First-principles data

Crystal & Space group & Case & Theory & Remark & Result & expt. \\
\hline
Pd$_{5}$InSe & P4/mmm, tetragonal & - & HSE06 & - & DOS within ~0.2 eV of E$_{F}$ 0.332 states/eV per atom & - \\
Nb$_{2}$Cr$_{4}$Si$_{3}$C$_{3}$ & C2/c, monoclinic & - & r2SCAN & - & n(Nb 4d) per atom summed over filled states 4.2; occupied Nb 4d band centre relative to E$_{F}$ -3.70 eV; n(Cr 3d) per atom summed over filled states 5.2; occupied Cr 3d band centre relative to E$_{F}$ -2.88 eV; n(Si 3p) per atom summed over filled states 2.8; occupied Si 3p band centre relative to E$_{F}$ -4.89 eV & - \\
InFeGaF$_{6}$ & C2, monoclinic & - & r2SCAN+rVV10 & - & net magnetization 0.44 Bohr magnetons per atom & - \\
Cr2FeB2 & Immm & - & r2SCAN & - & imaginary part of the dielectric constant due to interband transitions at 0.5 eV 69; imaginary part of the dielectric constant due to interband transitions at 0.75 eV 49; imaginary part of the dielectric constant due to interband transitions at 1 eV 38; imaginary part of the dielectric constant due to interband transitions at 1.25 eV 30; imaginary part of the dielectric constant due to interband transitions at 1.5 eV 29; imaginary part of the dielectric constant due to interband transitions at 2 eV 26 & - \\
kesterite-type copper zinc tin sulfide & - & aluminum at the zinc position (Al$_\text{Zn}$) & HSE06 & further charges may be stable & donor level (0/+1) above E$_{v}$ 1.29 eV; donor level (0/+1) below E$_{c}$ 0.02 eV & - \\
CoMn3O8 & R-3m & at 600 K & r2SCAN+U+rVV10 & - & median mean free path of heat-carrying phonons 36 nm; thermal-conductivity-weighted median phonon group velocity 5.1 km s⁻¹; κ-weighted median phonon relaxation time 6.5 ps & - \\
Zr$_{3}$Mn & Immm, orthorhombic & - & r2SCAN & - & (ρλ)_max (worst transport axis) 23.4 ×10⁻¹⁶ Ω m² & - \\
C$_{16}$H$_{24}$B$_{2}$P$_{2}$ & P$\bar{1}$, triclinic & at 1 GPa & HISS & - & theoretical band gap E$_{g}$ 5.26 eV & - \\
rhombohedral K3Dy3US8 & R-3m & - & HSE06 & 4f levels left out & theoretical band gap E$_{g}$ 2.74 eV & - \\
tetragonal BTO & - & lanthanum at the titanium position (La$_\text{Ti}$) & HSE06 & further charges may be stable; By its imaginary polar vibration the perfect crystal would distort at 0 K, and these numbers are for the undistorted form & E$_{ZPL}$ (electron capture, initial charge 0) 3.00 eV; reorganisation energy λ for electron capture by a centre of charge 0 1.24 eV; average vibrational quantum for electron capture by a centre of charge 0 56 meV; Huang–Rhys factor S (lower bound, electron capture, q = 0) 22.2; classical barrier for electron capture by multiphonon emission at a center of charge 0 0.62 eV; E$_{em}$ (radiative e⁻ capture, initial charge 0) 1.76 eV & - \\
AgSn$_{2}$As$_{3}$ & Cc, monoclinic & - & r2SCAN+rVV10 & - & modulus of elasticity in shear 22.7 GPa; Young's modulus E 60.4 GPa; Poisson ratio 0.33; ρ 5.77 g/cm3; bulk modulus 58.9 GPa; universal anisotropic index 0.71 & - \\
K2Li3GaO4 & P21/c & - & r2SCAN & - & modulus of elasticity in shear 39.3 GPa; Young's modulus E 97.9 GPa; Poisson ratio 0.25; ρ 3.16 g/cm3; bulk modulus 63.5 GPa; universal anisotropic index 0.26 & - \\
C2/m Al$_{2}$O$_{3}$(100)/F$\bar{4}$3m CuBr(100) & - & - & r2SCAN+rVV10 & - & work of separation W$_{sep}$ 0.346 J m⁻²; closest atomic contact across the interface 2.63 Å; dipole potential step across the interface -0.301 eV & - \\
Mg$_{3}$Ag & P6$_{3}$/mmc, hexagonal & - & r2SCAN & - & net magnetization 0.00 Bohr magnetons per atom & - \\
Ga$_{x}$Fe$_{1-x}$As (x = 0.875) & F$\bar{4}$3m, cubic & random mixed crystal & r2SCAN & HSE06's gap comes out narrower than the semilocal one, so one of them is wrong & site-averaged size of the atomic-sphere spin moment on iron 3.44 μ_B & - \\
FeCo$_{3}$ & P$\bar{1}$, triclinic & - & r2SCAN & - & second-order elastic constant C$_{24}$ -22.9 GPa; second-order elastic constant C$_{25}$ -11.2 GPa; second-order elastic constant C$_{26}$ -39.1 GPa; second-order elastic constant C$_{34}$ 31.5 GPa; second-order elastic constant C$_{35}$ -31.1 GPa; second-order elastic constant C$_{36}$ 13.2 GPa & - \\
BSeF & C2/m & - & r2SCAN+rVV10 & - & electron effective mass m$_{e}$* along the b direction 0.15 m_0; m$_{e}$* at 3° from c 1.9 m_0; electron effective mass m* along a direction tilted 3° from the reciprocal axis a* 5.8 m_0 & - \\
CuSi$_{2}$P$_{3}$ & Cc, monoclinic & - & r2SCAN with HSE06 band edges & - & p-type pinning energy E$_{pin}$(p) − E$_{VBM}$ -0.49 eV; n-type pinning energy below the conduction band minimum -0.38 eV & - \\
scheelite-type barium molybdate & I4$_{1}$/a, tetragonal & - & DD-r2SCANH & - & theoretical band gap E$_{g}$ 7.04 eV & optical gap = 4.3 eV (scheelite, powder, solid-state synthesis at 900 C, crystallite size 154 nm, UV-Vis absorption) \\
Au4Ga3Sn3 & P3m1 & - & r2SCAN & - & n(Au 5d) per atom summed over filled states 9.5; occupied Au 5d band centre relative to E$_{F}$ -5.47 eV; n(Ga 4s) per atom summed over filled states 1.4; occupied Ga 4s band centre relative to E$_{F}$ -6.12 eV; n(Ga 4p) per atom summed over filled states 2.0; occupied Ga 4p band centre relative to E$_{F}$ -3.99 eV & - \\
La$_{2}$MgCoZn & P4/mmm, tetragonal & - & r2SCAN & - & EFG V$_{zz}$ (Zn) -13.6 ×10²¹ V/m²; EFG asymmetry parameter η at the Zn site 0.00; unsigned quadrupole coupling constant (QCC) of Zn 40.2 MHz; position of the highest-frequency peak in the zinc NQR spectrum 12.0 MHz & - \\
NbRu5C4 & P4/mmm & - & HSE06 & - & formation enthalpy 0.78 eV per atom & - \\
VCrAlC & P$\bar{6}$m2, hexagonal & - & r2SCAN & - & net magnetization 0.00 Bohr magnetons per atom & - \\
hexagonal ScTe (10-10)/orthorhombic Ag2BaSnSe4 (010) stack & - & - & r2SCAN+rVV10 & - & closest atomic contact across the interface 2.69 Å; dipole potential step across the interface -0.63 eV & - \\
Pb$_{6}$Se$_{5}$S & C2/m, monoclinic & - & r2SCAN+rVV10 & - & energy separation between the two highest valence bands 0.40 eV & - \\
AgAl$_{x}$Ga$_{1-x}$Se$_{2}$ (x = 0.75) & I$\bar{4}$2d, tetragonal & random mixed crystal & r2SCAN & - & formation enthalpy -0.69 eV per atom & - \\
Hf3RhCo2Al3 & P-62m & (10-10) surface, 11.9 Å film & r2SCAN & - & γ$_{surf}$ 2.37 J m⁻² & - \\
Tl2PuCl6 & C2/m & - & r2SCAN+rVV10 & - & conduction-band density-of-states effective mass 7.7 m_0; conduction-band effective DOS at 300 K 5.4e+20 cm⁻³; separation between the lowest conduction band and the next one of the same spin 0.25 eV; energy distance to the bottom of the conduction band of opposite spin 1.04 eV; hole effective mass m$_{p}$* 11 m_0; valence band DOS mass 7.3 m_0 & - \\
Ca$_{3}$Mg$_{2}$Al & P4/mmm, tetragonal & - & PET-MAD-S 1.6 (machine-learned potential) & - & formation enthalpy -0.12 eV per atom & - \\
Rb$_{2}$K$_{3}$TeO$_{6}$ & C2/m, monoclinic & - & r2SCAN & - & mean Bader atomic volume of rubidium 25.4 Å^3; mean Bader atomic volume of potassium 21.2 Å^3; mean Bader atomic volume of tellurium 8.8 Å^3; mean Bader atomic volume of oxygen 17.0 Å^3 & - \\
La$_{3}$CS$_{2}$ & C2/m, monoclinic & - & r2SCAN & - & frequency of the lowest-lying optic mode at the zone centre 86 cm⁻¹; highest Γ-point phonon frequency without LO–TO splitting 354 cm⁻¹ & - \\
ZrNbSi & P4/nmm & - & r2SCAN & - & Zr 4d PDOS at E$_{F}$ (states/eV/Zr atom) 0.55; Nb 4d PDOS at E$_{F}$ (states/eV/Nb atom) 0.52; Si 3p PDOS at E$_{F}$ (states/eV/Si atom) 0.095 & - \\